monoclinic MgSn2F6 (magnesium tin fluoride) (No. 14) by r2SCAN meta-GGA → mean atoms-in-molecules (AIM) basin volume for Mg 4.4 Å^3, mean atoms-in-molecules (AIM) basin volume for Sn 27.1 Å^3, mean atoms-in-molecules (AIM) basin volume for F 16.3 Å^3
rhombohedral Sr3YIrO6 (strontium yttrium iridium oxide) (No. 167) by r2SCAN meta-GGA → calculated minimum direct band gap with spin-orbit coupling 2.73 eV